DFT results

LaEuZnTaO6 [Pc, no. 7] by DFT-r2SCAN → theoretical density 8.23 g/cc, decomposition energy ΔE_d (compound minus competing phases) 24 meV atom⁻¹, energy of cohesion 6.33 eV per atom
Mo2N (dimolybdenum nitride) [P63/mmc, no. 194] by DFT-r2SCAN → ρλ figure of merit along the worst transport axis 8.00 ×10⁻¹⁶ Ω m²
Pd3Bi [Pmma, no. 51], (010) surface, outermost layer 2 Pd, subsurface PdBi by DFT-r2SCAN → vacuum work function 4.53 eV
In2Al3N5 [R3m, no. 160], at 20 GPa by DFT-PBEsol → minimum optical phonon frequency ω_min at the Γ point (imaginary modes negative) 50.00 cm-1
SnTeSe [C2/m, no. 12] by r2SCAN+rVV10 shifted to the HSE06 gap → n (λ = 589 nm, E at 16° to a) 3.42, refractive index n_b at 589 nm 4.02, 589 nm refractive index for polarization 13° off the c-axis 4.11
In3Ga5P2As6 [R3m, no. 160], +1.6% biaxial strain in the (0001) plane, other dimensions held by DFT-PBEsol → minimum optical phonon frequency ω_min at the Γ point (imaginary modes negative) 26.39 cm-1
Lu2AlNbO7 [Cm, no. 8] by DFT-PBEsol (remark: without LO-TO splitting) → highest-frequency Γ mode without LO–TO splitting 928 cm-1
C6H6CaCl2N2O [Pc, no. 7] by r2SCAN and r2SCAN+rVV10 → electronic contribution to the dielectric constant 2.65, ionic contribution to the dielectric constant 1.51, optical refractive index 1.63, optical birefringence 0.207, optical reflectivity at photon energies below E_g 0.057, electronic part of the polarisability (α_el) 19.8 Å³ per formula unit